First-principles data

[r²SCAN+rVV10] LiNiRuF6 [P312, no. 149]: calculated E_gap = 0.84 eV
[r²SCAN+U] elpasolite K2NaFeF6: heat of formation = -2.97 eV/atom